DFT results

We ran r2SCAN+rVV10 on LuHf3NiIr3Bi4 in R3m and found that its unit cell volume (hexagonal axes, Z = 3) is 780.8 Å³.
When Ta2Be3N4 in P63/mmc is calculated with r2SCAN meta-GGA, the volume of the conventional unit cell is 307.1 Å³, the number of atoms in the cell is 36 and the volume per atom is 8.530 Å³.
When CuPd5 in R32 is calculated with EAM (force field), the volume of the conventional unit cell (hexagonal axes) is 259.6 Å³ and the number of formula units Z is 3.
We ran GGA-PBEsol on TiGeO4 in P2/c and found that its unit cell volume (12 atoms) is 116.4 Å³.
We ran r2SCAN meta-GGA on CaI2O8 in P-1 and found that its cell volume (Z = 1) is 146.6 Å³.
We ran PET-OMat-S (machine-learned potential) on SrAuAs in P63/mmc and found that its conventional cell volume is 153.1 Å³ and its number of formula units Z is 2.
When Cd5MgS6 in P3m1 is calculated with revPBE, the unit cell volume is 319.5 Å³ and the number of formula units Z is 1.
We ran GGA-PBE on InAu3 in Pm-3m and found that its unit cell volume is 75.83 Å³ and its number of atoms in the cell is 4.
We ran MACE-MPA-0 (machine-learned potential) on pseudobrookite-type Ti2MgO5 and found that its unit cell volume is 374.9 Å³ and its number of formula units Z is 4.
When NbFePb2O6 in P4/mmm is calculated with RPBE (remark: doubtful), the volume of the conventional unit cell is 135.0 Å³ and the number of atoms in the cell is 10.
When Ga2AlInAs4 in I-4 is calculated with r2SCAN+D4+SOC, the conventional cell volume is 381.1 Å³ and the number of atoms in the cell is 16.
We ran r2SCAN meta-GGA on γ-Zn3(PO4)2 in P21/c and found that its unit cell volume is 319.0 Å³ and its number of formula units Z is 2.
When CuPtCo2 in R-3m is calculated with r2SCAN meta-GGA, the unit cell volume (hexagonal axes) is 1755 Å³ and the number of atoms in the cell is 144.
When Nb2B in I4/mcm is calculated with GGA-PBEsol, the volume of the unit cell is 161.0 Å³ and the number of formula units Z is 4.
When Zn3BaSi in I4mm is calculated with SCAN, the unit cell volume is 207.3 Å³ and the number of formula units Z is 2.
When TiNb2Ru5B2 in P4/mbm is calculated with r2SCAN meta-GGA, the volume of the unit cell is 259.2 Å³ and the number of atoms in the cell is 20.